First-principles data

Compound	Space group	Functional	Total spin moment [μB per formula unit]
Bi4CdO8	P-1	r²SCAN	0.00